Simulation summary

Fddd TiSi2 (001)/Ibam SiS2 (100); r2SCAN+rVV10 with HSE06 band edges (remark: this method failed a lab check: a barrier's change between two metals on one substrate); n-type Schottky barrier height: 1.15 eV; p-type Schottky barrier height: 2.73 eV
MnFeIr4Ga2 [No. 123]; r²SCAN; magnitude of ms(Mn) with SOC: 3.78 Bohr magnetons; magnitude of ms(Fe) with SOC: 3.41 Bohr magnetons; magnitude of ms(Ir) with SOC: 0.45 Bohr magnetons; total spin magnetic moment with spin-orbit coupling: 8.98 μB per formula unit
Mn3CoSi [P213]; r²SCAN (remark: the magnetic order is undecided); net magnetic moment μ: 0.69 Bohr magnetons per atom
HfTi2N3 [Immm], (103) surface; r²SCAN; surface energy γ: 1.54 J/m²